DFT results

At the DFT (r2SCAN) level, half-Heusler VFeSb shows a magnetic moment per formula unit of 0.00 μB.
At the r2SCAN+U level, YNi₂InO₇ (Imma) shows a magnetic moment per formula unit of 0.00 μB.
At the DFT (r2SCAN) level, Fe₆CoGe (R3̄m) shows a magnetic moment per formula unit of 17.18 μB.
At the HSE06+D3 level, Ag₂Ga₂TeSe₃ (C2) shows a magnetic moment per formula unit of 0.00 μB.
According to DFT (r2SCAN), Al₂TaMo₂N₆ (Cmcm) has a magnetic moment per formula unit of 0.00 μB.
At the DFT (PBEsol) level, ErNiGe₂ (Cmcm) (remark: 4f moments left out) shows a magnetic moment per formula unit of 0.00 μB.
According to r2SCAN+U, SrMgFe₄O₇ (Cc) has a magnetic moment per formula unit of 0.00 μB.
According to vdW-DF2, GdCr₄C₄ (I4/m) (remark: doubtful; another spin order may be lower) has a magnetic moment per formula unit of 6.49 μB.
According to r2SCAN+rVV10, BiRuF7 (Pnma) (remark: the magnetic order is undecided) has a magnetic moment per formula unit of 0.00 μB.
At the DFT (r2SCAN) level, Na₂Ca₃Si₃O₁₀ (C2/c) shows a magnetic moment per formula unit of 0.00 μB.
According to hybrid DFT (HSE06), Y3TaO7 (C2221) has a magnetic moment per formula unit of 0.00 μB.
At the DFT (r2SCAN) level, Sr₃ZrIrO₇ (I4mm) (remark: another spin order may be lower) shows a magnetic moment per formula unit of 0.99 μB.
According to DFT (r2SCAN), SiC₃ (Pnma) has a magnetic moment per formula unit of 0.00 μB.
At the r2SCAN+rVV10 level, CuAlP₂Se₆ (P312) shows a magnetic moment per formula unit of 0.00 μB.
At the DFT (r2SCAN) level, HfZrCoCu (Amm2) shows a magnetic moment per formula unit of 0.00 μB.
At the DFT (r2SCAN) level, TaMoIr₃Co₃ (Pm) (remark: another spin order may be lower) shows a magnetic moment per formula unit of 2.92 μB.